Calculated properties

* YAgTe₂ [P4̄2₁m], Te-site I: r2SCAN+rVV10 with HSE06 band edges transition level above valence band (+1/0) 1.43 eV, transition level below conduction band (+1/0) 0.02 eV
* a-Al₀.₅N₀.₅, Al-site Sn, average over sites: r2SCAN meta-GGA (remark: the same calculation in HSE06 failed its lab check in oxides; a learned potential made the glass) transition level above valence band (+1/0) 1.65 eV, transition level above valence band (0/-1) 1.39 eV, transition level above valence band (+1/-1) 1.52 eV
* SrAgAsO₄ [Cmcm], Sr-site La: r2SCAN with HSE06 band edges transition level above valence band (+1/0) 3.07 eV, transition level below conduction band (+1/0) 0.06 eV, transition level above valence band (0/-1) 3.09 eV, transition level below conduction band (0/-1) 0.03 eV
* Mg2SiO4 [Cmc21], Mg on Si's site: HSE06 hybrid DFT (remark: further charges may be stable) transition level above valence band (-1/-2) 1.24 eV, transition level below conduction band (-1/-2) 5.51 eV